Calculated properties

Task: estimate the rVV10 result for HfSn4S6Se4 in P3m1.
Answer: volume of the unit cell 370.3 Å³, number of atoms in the cell 15 and volume per atom 24.69 Å³

Q: What does DFT (r2SCAN) give for Zn4Se3S in P-43m?
A: The cell volume is 175.4 Å³, the number of formula units Z is 1 and the volume per atom is 21.92 Å³.

Task: estimate the MACE-MPA-0 (machine-learned potential) result for tetragonal Mn3Ga (remark: not the ground state; doubtful: it relaxed to a cell whose proportions differ from the given one's by over 8%).
Answer: volume of the unit cell (Z = 2) 101.0 Å³

Q: What does PET-OMAD-S (machine-learned potential) give for Ga3AlAs2Sb2 in Pmm2?
A: The volume of the conventional unit cell is 205.1 Å³ and the number of atoms in the cell is 8.

Q: What does r2SCAN+rVV10 give for BiSbTe2S in R3m?
A: The volume of the unit cell (hexagonal axes, Z = 3) is 464.1 Å³.

Task: estimate the DFT (PBEsol) result for TaP in P63/mmc.
Answer: conventional cell volume (4 atoms) 61.50 Å³

Task: estimate the DFT (PBE) result for HfTi2ZrN4 in P2/m.
Answer: unit-cell volume 86.43 Å³, number of formula units Z 1 and volume per atom 10.80 Å³

Task: estimate the DFT (r2SCAN) result for Zr5CS5 in C2/m.
Answer: conventional cell volume 404.4 Å³ and number of atoms in the cell 22

Q: What does DFT (PBE) give for ordered Mg0.5Zn2.5P2 in P-42m?
A: The volume of the conventional unit cell is 191.1 Å³ and the number of atoms in the cell is 10.

Task: estimate the PBE+U result for Ca3V2O5F2 in I4/mmm.
Answer: unit cell volume 311.0 Å³, number of atoms in the cell 24 and volume per atom 12.96 Å³

Q: What does DFT-LDA give for Mg3As2 in Pn-3m?
A: The unit cell volume (10 atoms) is 227.3 Å³.

Q: What does PET-OMAD-S (machine-learned potential) give for AgBGe in P63/mmc?
A: The volume of the unit cell (Z = 2) is 89.24 Å³ and the volume per atom is 14.87 Å³.

Task: estimate the DFT (PBEsol) result for CsScS2 in P-3m1.
Answer: unit cell volume 100.7 Å³, number of atoms in the cell 4 and volume per atom 25.18 Å³

Task: estimate the DFT (PBEsol) result for half-Heusler ErAuSn in F-43m.
Answer: cell volume 295.2 Å³ and number of formula units Z 4

Q: What does PET-OMat-S+D3(BJ) (machine-learned potential) give for Ga2Te5 in Cmc21?
A: The cell volume V is 866.8 Å³ and the number of atoms in the cell is 28.

Q: What does AM05 give for LiCa2AgP2 in P-6m2?
A: The volume of the unit cell (6 atoms) is 117.6 Å³.